DFT results

| Compound | Space group | Case | Theory | Average isomer shift relative to InSb [mm/s] |
|---|---|---|---|---|
| BaSrSb2 | Cm | 121Sb Mössbauer parameters | r2SCAN+rVV10 | 0.48 |
| Li4Sr3Sb4 | Immm | 121Sb Mössbauer parameters | r2SCAN+rVV10 | 1.31 |
| Ti5Nb5Sb6 | Amm2 | 121Sb Mössbauer spectrum | r2SCAN | 2.17 |
| Y4Ni4Bi3Sb5 | P-4m2 | 121Sb Mössbauer spectrum | r2SCAN | 1.04 |
| Ba4Sb2O | I4mm | 121Sb Mössbauer parameters | r2SCAN+rVV10 | 1.28 |
| CoNiSb6 | C2/m | 121Sb Mössbauer parameters | r2SCAN | -1.13 |
| Sr2Pt4ZnSb3 | P-4m2 | 121Sb Mössbauer parameters | r2SCAN | 1.67 |
| Au2Sb3Xe2F19 | P-1 | 121Sb Mössbauer parameters | r2SCAN+rVV10 | 9.72 |